At the r2SCAN+U+rVV10 level, CsMnBr3 in P63/mmc, no. 194 (for T = 300 K) shows a lattice thermal conductivity of 0.80 W/(m K), an isotopically pure lattice thermal conductivity of 0.80 W/(m K), a lattice thermal conductivity in 100 nm grains of 0.73 W/(m K), a lattice thermal diffusivity of 0.63 mm²/s, an isochoric heat capacity of 1.27 MJ/(m³ K) and a heat capacity weighted anharmonic linewidth percent of frequency of 6.3.